* Mg2MnMoO6 in P1, no. 1: r²SCAN+U and HSE06 (remark: signs depend on the cell's orientation) piezoelectric matrix element d11 (strain-charge form) -2.3 pC/N, piezoelectric matrix element d12 (strain-charge form) 1.7 pC/N, piezoelectric matrix element d13 (strain-charge form) 1.1 pC/N, piezoelectric matrix element d14 (strain-charge form) 3.3 pC/N, piezoelectric matrix element d15 (strain-charge form) 3.9 pC/N, piezoelectric matrix element d16 (strain-charge form) -1.5 pC/N
* LiMgAs in F-43m, no. 216: r²SCAN E above hull 0.0 meV per atom, energy of cohesion 2.95 eV per atom, D_calc 3.01 g/cc
* (100)-oriented Cd2HgTe3 surface in Cmc21, no. 36, thickness t = 13.8 Å: HSE06 calculated E_g (direct) 1.681 eV
* In2Se3 in C2, no. 5, temperature: 300: Boltzmann equation in r²SCAN+rVV10 mean relative phonon linewidth at 300 K (BTE, r2SCAN) 8.34 %
* FeTi2O2(PO4)2 in P21/c: r²SCAN+U shifted to the HSE06 gap calculated absorption onset energy minus bandgap 0.09 eV, direct absorption edge (α = 10 μm⁻¹) 4.15 eV, α_dir(589 nm) 0.00 per μm, ideal solar conversion efficiency of a 0.5 micron thick PV cell without phonon-assisted absorption 7.3 %
* SrAgScSe3 in C2/m, no. 12: r²SCAN shear modulus G 26.6 GPa, E-modulus 69.1 GPa, Poisson ratio 0.30, D_calc 5.36 g/cc, incompressibility K 57.7 GPa, Ranganathan–Ostoja-Starzewski anisotropy index 0.12
* AgCuO2 in P21/c: HSE06 calculated band gap E_g 1.0 eV
* Sr2Rh3Cu in R-3m, no. 166: r²SCAN V_zz at the Cu nucleus -5.66 ×10²¹ V/m², Cu quadrupolar asymmetry parameter η_Q 0.00, Cu quadrupolar coupling constant C_Q (absolute value) 30.1 MHz, highest NQR transition frequency for Cu 15.0 MHz